First-principles data

Compound	Method	Remark	Result
P63/mmc Ti2AlN(0001) on P63/mmc MoS2(0001)	r2SCAN+rVV10	this method failed a lab check: work of separation	work of separation 2.05 J m-2
Rh(001) on a BaWO4(101) substrate	r2SCAN+rVV10	this method failed a lab check: a work of adhesion's change between two substrates	work of separation 0.720 J m-2; adhesion energy W_ad (capped at twice the metal's surface energy) 0.722 J m-2; Young's contact angle 140 deg
I4/mmm Rb2HgO2(001) covered by P4/nmm HfSiS(001)	r2SCAN+rVV10	this method failed a lab check: work of separation	work of separation 0.29 J m-2
Pnma La2TiO5(100) on F-43m SiGe(110), fit 2	r2SCAN+rVV10	-	work of separation 2.19 J m-2; d_min (film–substrate) 1.69 Å; dipole potential step across the interface -2.79 eV